{"compound": "perovskite CaFeO₃", "space_group": "No. 62", "method": "r²SCAN+U", "net spin moment [Bohr magnetons per atom]": 0.80}
{"compound": "Ta2CrMn8Al", "space_group": "Cm", "method": "r²SCAN", "net spin moment [Bohr magnetons per atom]": 0.00}
{"compound": "CaRuO₄", "space_group": "No. 141", "system": "under biaxial strain of -1% in the (001) plane", "method": "HSE", "net spin moment [Bohr magnetons per atom]": 0.00}
{"compound": "CoPdPt₂N", "space_group": "No. 123", "method": "HSE12s", "remark": "doubtful: it relaxed to a cell whose proportions differ from the given one's by over 8%", "net spin moment [Bohr magnetons per atom]": 0.63}
{"compound": "Ca₃MgFe₂(CO₃)₆", "space_group": "No. 2", "method": "r²SCAN+U", "net spin moment [Bohr magnetons per atom]": 0.00}
{"compound": "Ti₂SnSi₃", "space_group": "No. 20", "method": "r²SCAN", "net spin moment [Bohr magnetons per atom]": 0.00}
{"compound": "RbUGeO5", "space_group": "C2/c", "method": "r²SCAN+U", "net spin moment [Bohr magnetons per atom]": 0.00}
{"compound": "CaSiP₂", "space_group": "No. 122", "method": "LAK", "net spin moment [Bohr magnetons per atom]": 0.00}
{"compound": "Li₂ThGe₂", "space_group": "No. 129", "method": "r²SCAN", "net spin moment [Bohr magnetons per atom]": 0.00}
{"compound": "Li₃OBr", "space_group": "No. 194", "method": "r²SCAN", "net spin moment [Bohr magnetons per atom]": 0.00}
{"compound": "CrC", "space_group": "P63/mmc", "method": "r²SCAN+rVV10", "net spin moment [Bohr magnetons per atom]": 0.00}
{"compound": "Ti2OSe2", "space_group": "I4/mmm", "method": "r²SCAN+rVV10", "net spin moment [Bohr magnetons per atom]": 0.00}
{"compound": "CaTiF₅", "space_group": "No. 15", "method": "r²SCAN+U+rVV10", "remark": "the magnetic order is undecided", "net spin moment [Bohr magnetons per atom]": 0.14}
{"compound": "Mo₃Ga₃Si₂As", "space_group": "No. 5", "method": "r²SCAN+rVV10", "net spin moment [Bohr magnetons per atom]": 0.00}
{"compound": "Co₃Ge", "space_group": "No. 123", "method": "r²SCAN", "net spin moment [Bohr magnetons per atom]": 1.27}
{"compound": "HfZrVSe₆", "space_group": "No. 146", "system": "with the lattice vectors of HfZrVS₆", "method": "optB88-vdW", "net spin moment [Bohr magnetons per atom]": 0.13}
{"compound": "Sc2HgN", "space_group": "P63/mmc", "method": "r²SCAN", "net spin moment [Bohr magnetons per atom]": 0.00}
{"compound": "Na₂MgUSe₄", "space_group": "No. 10", "method": "r²SCAN+rVV10", "net spin moment [Bohr magnetons per atom]": 0.25}
{"compound": "WPd₆In", "space_group": "No. 123", "method": "r²SCAN", "net spin moment [Bohr magnetons per atom]": 0.09}
{"compound": "K3USn2Te6", "space_group": "C2/m", "method": "r²SCAN+rVV10", "net spin moment [Bohr magnetons per atom]": 0.00}
{"compound": "Cu₂NiMn₃O₈", "space_group": "No. 166", "method": "r²SCAN+U", "net spin moment [Bohr magnetons per atom]": 0.50, "experimental value": "CuNi0.5Mn1.5O4 (alloy, spinel): saturation moment per atom = 0.45 μB (4.2 K)"}
{"compound": "Ba₃Ti₄O₉", "space_group": "No. 5", "method": "r²SCAN+U", "net spin moment [Bohr magnetons per atom]": 0.00}
{"compound": "CrP₄O₁₁", "space_group": "No. 2", "method": "r²SCAN+U", "net spin moment [Bohr magnetons per atom]": 0.25}
{"compound": "La3Co4Ge4", "space_group": "C2/m", "method": "r²SCAN", "net spin moment [Bohr magnetons per atom]": 0.00}